{"formula": "divanadium hydride deposited on β-Ga2O3(100)", "xc": "DFT-r2SCAN", "interface energy [J/m²]": -1.17}
{"formula": "CoGa3 on GaN(000-1)", "xc": "DFT-r2SCAN", "interface energy [J/m²]": 1.22}
{"formula": "Y3Ge5 deposited on diamond(110)", "xc": "DFT-r2SCAN", "interface energy [J/m²]": 3.71}
{"formula": "CuZn deposited on 6H-SiC(0001)", "xc": "DFT-r2SCAN", "interface energy [J/m²]": 2.27}
{"formula": "diruthenium phosphide deposited on 4H-SiC(0001)", "xc": "DFT-r2SCAN", "interface energy [J/m²]": 1.22}
{"formula": "Ti2N on AlGaSb2(110)", "xc": "DFT-r2SCAN", "interface energy [J/m²]": 0.86}
{"formula": "TaNi2 on Ge(001)", "xc": "DFT-r2SCAN", "interface energy [J/m²]": 0.74}
{"formula": "ErZn12 deposited on AlGaN2(10-10)", "xc": "DFT-r2SCAN", "interface energy [J/m²]": 1.19}
{"formula": "antimony deposited on β-Ga2O3(100)", "xc": "DFT-r2SCAN", "interface energy [J/m²]": 0.74}
{"formula": "tungsten disilicide deposited on InAlP2(110)", "xc": "DFT-r2SCAN", "interface energy [J/m²]": 2.02}
{"formula": "Cu on InAs(001)", "xc": "DFT-r2SCAN", "interface energy [J/m²]": 1.03}
{"formula": "Y5Si3 deposited on zinc oxide (000-1)", "xc": "DFT-r2SCAN", "interface energy [J/m²]": -4.69}
{"formula": "vanadium dihydride deposited on gallium arsenide (001)", "xc": "DFT-r2SCAN", "interface energy [J/m²]": 1.23}
{"formula": "La2Ni3 on Si(001)", "xc": "DFT-r2SCAN", "interface energy [J/m²]": -0.99}
{"formula": "diplatinum silicide deposited on aluminum nitride (0001)", "xc": "DFT-r2SCAN", "interface energy [J/m²]": 1.98}
{"formula": "AuCu deposited on 6H-SiC(0001)", "xc": "DFT-r2SCAN", "interface energy [J/m²]": 1.66}
{"formula": "TiPt8 deposited on zinc oxide (0001)", "xc": "DFT-r2SCAN", "interface energy [J/m²]": 0.95}
{"formula": "Er3Si5 deposited on In2AsP(001)", "xc": "DFT-r2SCAN", "interface energy [J/m²]": 0.28}
{"formula": "nickel diantimonide deposited on 6H-SiC(0001)", "xc": "DFT-r2SCAN", "interface energy [J/m²]": 1.78}
{"formula": "nickel monoaluminide deposited on 4H-SiC(000-1)", "xc": "DFT-r2SCAN", "interface energy [J/m²]": 2.09}
{"formula": "nickel monoaluminide deposited on zinc telluride (001)", "xc": "DFT-r2SCAN", "interface energy [J/m²]": 1.35}
{"formula": "Mg2Cu deposited on diamond(111)", "xc": "DFT-r2SCAN", "interface energy [J/m²]": 2.86}
{"formula": "RhBi deposited on aluminum nitride (0001)", "xc": "DFT-r2SCAN", "interface energy [J/m²]": 2.28}
{"formula": "ZrRh3 deposited on silicon(001)", "xc": "DFT-r2SCAN", "interface energy [J/m²]": -1.32}
{"formula": "NiZn deposited on CdZnTe2(001)", "xc": "DFT-r2SCAN", "interface energy [J/m²]": 0.93}
{"formula": "YPb2 on AlN(000-1)", "xc": "DFT-r2SCAN", "interface energy [J/m²]": 1.28}
{"formula": "Er3Si5 on Si(111), with segregated C", "xc": "DFT-r2SCAN", "interface energy [J/m²]": 0.89}
{"formula": "gadolinium diboride deposited on c-BN(001)", "xc": "DFT-r2SCAN", "interface energy [J/m²]": 3.17}
{"formula": "ScPd deposited on 6H-SiC(0001)", "xc": "DFT-r2SCAN", "interface energy [J/m²]": 1.51}
{"formula": "cobalt disilicide deposited on silicon(111), with interfacial Ti", "xc": "DFT-r2SCAN", "interface energy [J/m²]": 0.29}
{"formula": "TiCu deposited on c-BN(001)", "xc": "DFT-r2SCAN", "interface energy [J/m²]": 2.63}